Crystal	Space group	Functional	Result	expt.
tetragonal MnUNS	P4/nmm, #129	r²SCAN+rVV10	density 9.28 g/cm³; cohesive energy 5.67 eV/atom; states at Fermi level 0.94 per eV per atom	-
rhombohedral Ca3EuN2H2	R3m, #160	r2SCAN	density 3.83 g/cm³; energy above competing phases 8 meV/atom; cohesive energy 3.77 eV/atom	-
tetragonal PdPtBe2	I4/mmm, #139	PBEsol	density 11.97 g/cm³; states at Fermi level 0.26 per eV per atom	-
hexagonal AcAu2	P6/mmm, #191	r2SCAN	density 13.04 g/cm³; energy above competing phases -63 meV/atom; cohesive energy 4.38 eV/atom; states at Fermi level 0.56 per eV per atom	-
tetragonal Rh2FeGa	I4/mmm, #139	r2SCAN	density 10.25 g/cm³; cohesive energy 5.15 eV/atom; states at Fermi level 0.49 per eV per atom	-
hexagonal YPt2B	P6222, #180	r2SCAN	density 12.49 g/cm³; energy above competing phases -83 meV/atom; cohesive energy 6.50 eV/atom; states at Fermi level 0.20 per eV per atom	-
triclinic Mn3Ti5O12	P1, #1	r²SCAN+U	density 4.58 g/cm³; energy above competing phases 31 meV/atom	-
A15 V3Au	-	PBEsol	density 10.47 g/cm³; mean distance to the nearest neighbour 2.474 Å; lattice constant a 4.805 Å; mean distance from the V site to its 14 nearest neighbours 2.792 Å	a = 4.88 Å (A15)
lepidocrocite (FeO2H)	Cmcm	r²SCAN+U	density 4.20 g/cm³; energy above competing phases 61 meV/atom	density = 4 g/cm³ (lepidocrocite (γ))
Ca4Bi2O	I4/mmm	r²SCAN+rVV10	density 5.40 g/cm³; energy above competing phases -65 meV/atom; cohesive energy 4.16 eV/atom	-
tetragonal MgHf2Rh5B2	P4/mbm, #127	PBE	density 11.04 g/cm³; energy above competing phases 24 meV/atom; cohesive energy 6.34 eV/atom; states at Fermi level 0.27 per eV per atom	-
BaBiTe3	P4/nmm	r²SCAN+rVV10	density 6.75 g/cm³; energy above competing phases 54 meV/atom; cohesive energy 3.39 eV/atom; states at Fermi level 0.35 per eV per atom	-
rhombohedral LaMo6Se6S2	R-3, #148	PBE	density 6.68 g/cm³; energy above competing phases -1 meV/atom; cohesive energy 5.10 eV/atom; states at Fermi level 0.53 per eV per atom	-
rhombohedral Ca2NI	R-3m, #166	r²SCAN+rVV10	density 4.09 g/cm³; energy above competing phases -87 meV/atom; cohesive energy 4.09 eV/atom	-
tetragonal Sr2LuTaO6	I4/m, #87	r2SCAN	density 7.52 g/cm³; energy above competing phases 11 meV/atom; cohesive energy 6.73 eV/atom	-
orthorhombic Na2CdSe2	Cmc21, #36	r²SCAN+rVV10	density 4.27 g/cm³; energy above competing phases 1 meV/atom; cohesive energy 2.87 eV/atom	-